Computed values

[DFT (r2SCAN)] Ca3AlSi3 [C2/m]: mean Bader basin volume V_Bader of Ca = 14.9 Å^3, mean Bader basin volume V_Bader of Al = 11.5 Å^3, mean Bader basin volume V_Bader of Si = 34.1 Å^3
[DFT (r2SCAN)] B₆Cr₂Nd [Immm, #71]: mean Bader basin volume V_Bader of Nd = 16.4 Å^3, mean Bader basin volume V_Bader of Cr = 8.7 Å^3, mean Bader basin volume V_Bader of B = 8.6 Å^3
[DFT (r2SCAN)] CaPdSn4 [Cmmm]: mean Bader basin volume V_Bader of Ca = 15.1 Å^3, mean Bader basin volume V_Bader of Pd = 20.1 Å^3, mean Bader basin volume V_Bader of Sn = 29.7 Å^3
[r2SCAN+U] Sr11LaFe6Mo6O36 [P1]: mean Bader basin volume V_Bader of Sr = 15.7 Å^3, mean Bader basin volume V_Bader of La = 17.6 Å^3, mean Bader basin volume V_Bader of Fe = 7.4 Å^3, mean Bader basin volume V_Bader of Mo = 9.2 Å^3, mean Bader basin volume V_Bader of O = 12.6 Å^3
[DFT (r2SCAN)] CoFe₄Nb [F4̄3m, #216]: mean Bader basin volume V_Bader of Nb = 14.0 Å^3, mean Bader basin volume V_Bader of Fe = 12.1 Å^3, mean Bader basin volume V_Bader of Co = 13.3 Å^3
[DFT (r2SCAN)] AuIn [Pnma, #62]: mean Bader basin volume V_Bader of Au = 23.6 Å^3, mean Bader basin volume V_Bader of In = 18.9 Å^3
[DFT (r2SCAN)] In₄IrSr [Pmma, #51]: mean Bader basin volume V_Bader of Sr = 20.2 Å^3, mean Bader basin volume V_Bader of Ir = 25.2 Å^3, mean Bader basin volume V_Bader of In = 25.0 Å^3
[DFT (r2SCAN)] Ge₂LaPt [Immm, #71]: mean Bader basin volume V_Bader of La = 21.3 Å^3, mean Bader basin volume V_Bader of Pt = 23.2 Å^3, mean Bader basin volume V_Bader of Ge = 19.5 Å^3
[r2SCAN+U] CrF₅Rb [Pmc2₁, #26]: mean Bader basin volume V_Bader of Rb = 25.5 Å^3, mean Bader basin volume V_Bader of Cr = 6.5 Å^3, mean Bader basin volume V_Bader of F = 15.0 Å^3
[r2SCAN+rVV10] Ca5Y3Se8 [R-3m]: mean Bader basin volume V_Bader of Ca = 13.6 Å^3, mean Bader basin volume V_Bader of Y = 16.1 Å^3, mean Bader basin volume V_Bader of Se = 34.8 Å^3
[r2SCAN+U] beta1-F₆K₂U: mean Bader basin volume V_Bader of K = 18.2 Å^3, mean Bader basin volume V_Bader of U = 15.5 Å^3, mean Bader basin volume V_Bader of F = 14.3 Å^3
[DFT (r2SCAN)] FeNa₃O₈Tl₃ [C2/m, #12]: mean Bader basin volume V_Bader of Na = 8.3 Å^3, mean Bader basin volume V_Bader of Tl = 16.5 Å^3, mean Bader basin volume V_Bader of Fe = 7.3 Å^3, mean Bader basin volume V_Bader of O = 15.1 Å^3